Calculated properties

Fe4V3O13 (space group Cm) was studied in r2SCAN+U, where its mass density equals 1.86 g cm⁻³.
Within PBEsol, tetragonal InBN₂ (space group P4̄m2, No. 115) is found to have a bulk modulus B of 219 GPa.
monoclinic Na₄BaTe₂ (space group P2₁/m, No. 11) was studied in r2SCAN+rVV10, where its mass density equals 3.11 g cm⁻³, its energy above the lowest-energy combination of other phases equals 36 meV atom⁻¹, its cohesive energy Ec equals 2.72 eV atom⁻¹ and its total DOS at the Fermi energy equals 0.15 per eV per atom.
Cs2CdTiSe4 (space group Imm2) was studied in an independent-particle absorption spectrum (r2SCAN, shifted to HSE06's gap), where its 589 nm birefringence equals 0.126, its refractive index at a wavelength of 589 nm equals 2.25 and its calculated absorption onset relative to the band gap equals 0.15 eV.
tetragonal NaMg₂Pd₂Pt (space group P4/mmm, No. 123) was studied in r2SCAN, where its mass density equals 8.06 g cm⁻³, its energy above the lowest-energy combination of other phases equals 37 meV atom⁻¹, its cohesive energy Ec equals 3.63 eV atom⁻¹ and its total DOS at the Fermi energy equals 0.23 per eV per atom.
hexagonal Cs₃Co₂I₉ (space group P6₃/mmc, No. 194) (nonmagnetic calculation) was studied in r2SCAN+rVV10, where its mass density equals 5.15 g cm⁻³ and its cohesive energy Ec equals 2.68 eV atom⁻¹.
cubic B₄P₃N (space group P4̄3m, No. 215) was studied in PBEsol, where its hole effective mass (harmonic mean over directions) equals 0.268 m_0, its Voigt–Reuss–Hill shear modulus equals 184.4 GPa, its E_VRH equals 421.0 GPa, its ω_max(Γ) of the simulation cell equals 869.4 cm⁻¹, its BP–BN mixing energy (F4̄3m endmembers as reference) equals 341.3 meV atom⁻¹ and its Poisson's ratio (Voigt–Reuss–Hill average) equals 0.142.
O3-KCrS₂ was studied in r2SCAN+rVV10, where its formation energy equals -1.3 eV atom⁻¹.